Task: estimate the r²SCAN result for La2Pt4BiSb3 [P-4m2, no. 115].
Answer: theoretical density 11.5 g/cc

Q: What does r²SCAN give for Mg2ZnO3 [P-3m1, no. 164]?
A: The theoretical density is 4.77 g/cc, the E_compound − E_competing phases is 33 meV/atom and the cohesive energy is 4.73 eV atom⁻¹.

Q: What does r2SCAN+rVV10 give for 71.8SiO2–17.6K2O–10.6MgO glass (mol%) (remark: a learned potential made the glass; the cells have voids)?
A: The mass per unit volume is 2.30 g/cc.

Q: What does r²SCAN give for Pr2Cd6O8(O2) [Cmc2_1, no. 36]?
A: The theoretical density is 7.41 g/cc and the E_compound − E_competing phases is 116 meV/atom.

Task: estimate the r²SCAN result for Zn4BeO5 [I-4, no. 82].
Answer: theoretical density 5.50 g/cc, E_compound − E_competing phases 33 meV/atom and cohesive energy 4.26 eV atom⁻¹

Task: estimate the r²SCAN result for YIn2O2 [R-3m, no. 166].
Answer: theoretical density 5.77 g/cc, E_compound − E_competing phases 109 meV/atom, cohesive energy 5.06 eV atom⁻¹ and density of states at the Fermi level 0.16 per eV per atom

Task: estimate the r²SCAN result for KNa2LaPd6B2 [P6/mmm, no. 191].
Answer: theoretical density 6.57 g/cc, cohesive energy 4.07 eV atom⁻¹ and density of states at the Fermi level 0.365 per eV per atom

As measured, RuPS (P21/c) has a density of 6.04 g/cm³ (arsenopyrite type, 298 K, X-ray density).
Q: What does r²SCAN give for RuPS [P2_1/c, no. 14]?
A: The theoretical density is 6.04 g/cc, the E_compound − E_competing phases is 92 meV/atom and the cohesive energy is 4.90 eV atom⁻¹.

Q: What does HSE06 give for Pb2HfOS3 [Immm, no. 71]?
A: The theoretical density is 7.532 g/cc, the mean NN distance is 2.494 Å, the lattice parameter a is 4.001 Å, the b-axis length is 4.951 Å, the lattice constant c is 15.69 Å and the avg. NN distance at the Pb site (9 neighbors) is 3.185 Å.

Task: estimate the r²SCAN result for Ti9In3O2 [P-3m1] (no spin).
Answer: theoretical density 6.16 g/cc, cohesive energy 4.89 eV atom⁻¹ and density of states at the Fermi level 0.763 per eV per atom

Task: estimate the r²SCAN result for CoRuP [P4/nmm, no. 129].
Answer: theoretical density 8.38 g/cc, E_compound − E_competing phases 140 meV/atom, cohesive energy 5.15 eV atom⁻¹ and density of states at the Fermi level 0.83 per eV per atom

Q: What does r2SCAN+rVV10 give for As12Se88 glass (remark: a learned potential made the glass)?
A: The density (d) is 4.247 g/cc, the elastic modulus (E) is 12.133 GPa, the average CN is 2.113, the bond length (mean) is 2.381 Å and the formation energy relative to the pure elements is 0.061 eV atom⁻¹.

Task: estimate the r²SCAN result for ThRu2P2 [P3_221, no. 154].
Answer: theoretical density 9.25 g/cc, E_compound − E_competing phases 21 meV/atom and cohesive energy 6.18 eV atom⁻¹

Task: estimate the r²SCAN result for Nb8Mo8Al4C12O [P6_3/mmc, no. 194] (no spin).
Answer: theoretical density 7.33 g/cc, cohesive energy 6.73 eV atom⁻¹ and density of states at the Fermi level 0.39 per eV per atom

Measurements on PuCo2 (Fd-3m) find a density of 13.35 g/cm³ (Cu2Mg type, X-ray).
Q: What does r²SCAN give for cubic Laves phase PuCo2?
A: The theoretical density is 13.20 g/cc, the E_compound − E_competing phases is 19 meV/atom and the cohesive energy is 4.27 eV atom⁻¹.

Task: estimate the r2SCAN+rVV10 result for amorphous Ta60La23Al17 oxide (remark: a learned potential made the glass).
Answer: density (d) 6.998 g/cc, elastic modulus (E) 91.725 GPa, cation coordination number (mean) 6.036, bond length (mean) 2.111 Å and formation energy relative to the pure elements -3.249 eV atom⁻¹

Task: estimate the r²SCAN result for ErNiSn [Pnma, no. 62].
Answer: theoretical density 9.68 g/cc, E_compound − E_competing phases -44 meV/atom and density of states at the Fermi level 0.50 per eV per atom

Task: estimate the r2SCAN+rVV10 result for 65.3ZnO–29.5HfO2–5.3Al2O3 glass (mol%) (remark: a learned potential made the glass).
Answer: density (d) 6.685 g/cc, elastic modulus (E) 116.112 GPa, cation coordination number (mean) 4.788, bond length (mean) 2.011 Å and formation energy relative to the pure elements -2.490 eV atom⁻¹

When InSb (F-43m) is measured, the density is 5.8 g/cm³ (zincblende, 300 K) and the cohesive energy is 523 kJ/mol (298 K, enthalpy of atomization at 25 C).
Q: What does r²SCAN give for indium antimonide-I?
A: The theoretical density is 5.57 g/cc, the cohesive energy is 2.71 eV atom⁻¹ and the density of states at the Fermi level is 0.002 per eV per atom.

Task: estimate the r²SCAN result for Y2PdAu3Ge4 [P-4m2, no. 115].
Answer: theoretical density 9.90 g/cc

Q: What does r²SCAN give for Lu2OsAl3 [P6_3/mmc, no. 194]?
A: The theoretical density is 9.45 g/cc, the E_compound − E_competing phases is -129 meV/atom, the cohesive energy is 5.24 eV atom⁻¹ and the density of states at the Fermi level is 0.55 per eV per atom.

Q: What does r²SCAN give for SrRu2Si [I4/mmm]?
A: The theoretical density is 6.70 g/cc, the E_compound − E_competing phases is 392 meV/atom, the cohesive energy is 4.86 eV atom⁻¹ and the density of states at the Fermi level is 0.67 per eV per atom.

Task: estimate the r²SCAN result for NaMo6Se8 [R-3, no. 148].
Answer: theoretical density 6.36 g/cc, E_compound − E_competing phases 20 meV/atom, cohesive energy 4.38 eV atom⁻¹ and density of states at the Fermi level 0.59 per eV per atom

Task: estimate the r²SCAN result for Y2SiGe [C2/m] (4 + 4 superlattice).
Answer: theoretical density 5.208 g/cc, mean NN distance 2.755 Å, lattice parameter a 10.65 Å, b-axis length 4.282 Å, lattice constant c 15.58 Å and lattice angle β of the conventional cell 90.04 °